Rh₂Zr₂Y (I4/mmm, No. 139) / r²SCAN / Y 4d contribution to N(EF) in states per eV per Y atom 0.86 / Zr 4d contribution to N(EF) in states per eV per Zr atom 0.83 / Rh 4d contribution to N(EF) in states per eV per Rh atom 0.20
ReV₂ (P4₂/mnm, No. 136) / r²SCAN (remark: the magnetic order is undecided) / magnetization M 0.0 μ_B/atom
hexagonal Mn₃Ge, dilute Ru impurity / r²SCAN (remark: it replaces Mn) / ΔH_sol at saturation -0.05 eV / solute-induced volume change 4.0 Å³ per solute atom / impurity moment μ_imp 0.1 μB
Ag4TeO5 (I4/m) / HSE / calculated minimum direct band gap 1.01 eV / calculated fundamental gap including spin–orbit effects 0.86 eV / calculated lowest direct energy gap with spin–orbit effects 0.99 eV
BaSr7Mn2Ti6O24 (Amm2) / r2SCAN+U / formation energy relative to the convex hull 15 meV atom⁻¹ / ρ 5.38 g/cm3
A15 V3Ir (Pm-3n), (110) surface, ending in V over Ir / r²SCAN / E_vac − EF 4.0 eV
Ru3Ir3Co (Cm), spins parallel / r²SCAN (remark: doubtful) / volume per atom 14 A^3/atom
ZnBa₂Si (R3m, No. 160) / HSE / lowest optical phonon frequency at Γ (imaginary shown as negative) 54.24 cm^-1
CdZn4S3Te2 (R3m), at 4 GPa / GW (G₀W₀@r2SCAN) / calculated electronic band gap 1.6 eV
murchisite (Cr₅S₆) (P-31c, No. 163) / r²SCAN / real permittivity ε′ at 633 nm 5.7 / optical dielectric constant (imaginary part, 633 nm) 7.5
In₃AuPt₁₂ (P4/mmm, No. 123) / r²SCAN / unscreened intraband plasma energy 4.25 eV / smallest principal Drude plasma energy ħω_p 3.58 eV / lowest plasmon frequency 23.23 eV / Q_LSP (−ε′/ε″) at 633 nm 0.35 / αs (opaque sample) 33 % / visible light transmittance of a 10 nm film 19 %
Mo₁₅In₂Se₁₉ (R-3c, No. 167) / r²SCAN / real permittivity ε′ at 633 nm 15 / optical dielectric constant (imaginary part, 633 nm) 8.4
Ca2Pt4Sn3 (Cmce) / r²SCAN / hyperbolic spectral bandwidth Δ(ħω) 0.00 eV / mean imaginary part of the interband dielectric function from 800 to 2500 nm 41
CoNaCs₂F₆ (C2/m, No. 12) / r2SCAN+U / elastic stiffness C46 0.6 GPa
CrNbP₃ (C2/m, No. 12) / r2SCAN+rVV10 / maximum local magnetic moment 1.80 μB / spontaneous magnetization 0.00 T / Fermi-level spin polarization magnitude 0.00 % / E(lowest non-FM order) − E(FM) -30 meV per magnetic atom
Cu₃Zn₃Au₂ (Pmmn, No. 59), 2 + 2 superlattice / r²SCAN / enthalpy of formation -0.1 eV per atom
Sn₂PdSr (Cmcm, No. 63) / r²SCAN / interband imaginary permittivity ε″ at 0.5 eV 35 / interband imaginary permittivity ε″ at 0.75 eV 27 / interband imaginary permittivity ε″ at 1 eV 17 / interband imaginary permittivity ε″ at 1.25 eV 14 / interband imaginary permittivity ε″ at 1.5 eV 11 / interband imaginary permittivity ε″ at 2 eV 12
AuPd₆Nb (P4/mmm, No. 123), (101) slab, PdAu termination above 2 Pd / r²SCAN / E_vac − EF 4.9 eV
P63/mmc AuSn(10-11) on Fm-3m MgO(100) / r2SCAN+rVV10 / shortest film–substrate distance 2.43 angstrom
defect chalcopyrite CdIn2Te4 (I-4) / r2SCAN+rVV10 / Cd 4d orbital occupancy per atom 10 / occupied Cd 4d band center relative to the valence band maximum -8.33 eV / In 5s orbital occupancy per atom 1.1 / occupied In 5s band center relative to the valence band maximum -5.88 eV / In 5p orbital occupancy per atom 1.8 / Te 5s orbital occupancy per atom 1.8
PaLiRbBr₆ (P-31c, No. 163) / r2SCAN+rVV10 / size of the Li NMR quadrupolar coupling CQ 0.0085 MHz / position of the highest-frequency peak in the lithium NQR spectrum 0.0042 MHz / principal EFG component Vzz at the Br site 6.69 ×10²¹ V/m² / Br quadrupolar asymmetry parameter ηQ 0.76 / size of the Br NMR quadrupolar coupling CQ 50.0 MHz / position of the highest-frequency peak in the bromine NQR spectrum 27.3 MHz
RuFeO₄ (P2₁2₁2, No. 18) / r²SCAN / ρ 5.97 g/cm3 / ΔE vs. competing phases -12 meV atom⁻¹ / cohesion energy 5.06 eV per atom
Sc₇NiBr₁₂ (R-3, No. 148), (31-42) slab, Sc termination above NiSc₅Br₁₂, from the bulk band edges / HSE / valence band maximum below the vacuum level 4.0 eV
La3Pd4Si2 (C2/m) / r²SCAN / compression modulus 84 GPa
CoRh2Pt6 (Fmmm) / r²SCAN / distance between the nearest cobalt and platinum atoms 2.68 angstrom / distance between the nearest rhodium and platinum atoms 2.69 angstrom
LiHSeO₃ (P2₁2₁2₁, No. 19) / r²SCAN / electron effective mass 2.20 m₀
fcc Al(111)/cubic GaSb(111)A, lattice match 3 / r2SCAN+rVV10 / shortest film–substrate distance 2.53 angstrom
C₁₆H₁₅N₃O₂S (P-1, No. 2) / r2SCAN+rVV10 shifted to the HSE06 gap / calculated absorption onset energy minus bandgap 0.00 eV / direct absorption onset at α = 10 μm⁻¹ 2.89 eV / coefficient of direct absorption for 589 nm light 0.00 per μm / ideal PCE at 0.5 μm absorber thickness (direct transitions only) 6.2 %
SnGaO₂Cl (P2₁/m, No. 11) / r2SCAN+rVV10 / effective hole mass along the ab-plane normal 1.2 m₀ / m*h,a 2.2 m₀ / effective mass of holes in the b direction 6.5 m₀
RuZnF₇ (P2₁2₁2₁, No. 19) / r2SCAN+rVV10 / ρ 4.15 g/cm3 / ΔE vs. competing phases 9 meV atom⁻¹ / cohesion energy 3.78 eV per atom
Ga₂Te₃ (C2/m, No. 12) / r2SCAN+D3(BJ) / average distance between Te and its 3 nearest neighbours 2.713 angstrom
3R-MoTe2 (R3m) / HSE / calculated electronic band gap 1.2 eV [experiment: MoTe2 (2H, P63/mmc): band gap 1.0 eV (bulk, indirect)]